[r2SCAN+rVV10] AlZnSb₂ (I4̄2d, tetragonal): formation energy = -0.04 eV per atom
[DFT-r2SCAN] Ir₀.₂₅Pd₀.₇₅F₄ (Fdd2, orthorhombic), configurationally random alloy: formation energy = -1.43 eV per atom